[r2SCAN] ScHf7Zr2 (Cmmm): PDOS(E_F) of scandium 3d orbitals per eV per atom of Sc = 0.69, PDOS(E_F) of hafnium 5d orbitals per eV per atom of Hf = 0.77, PDOS(E_F) of zirconium 4d orbitals per eV per atom of Zr = 0.80
[r2SCAN] TaFe6Al5 (P2/m): PDOS(E_F) of tantalum 5d orbitals per eV per atom of Ta = 0.26, PDOS(E_F) of iron 3d orbitals per eV per atom of Fe = 0.77, PDOS(E_F) of aluminum 3p orbitals per eV per atom of Al = 0.13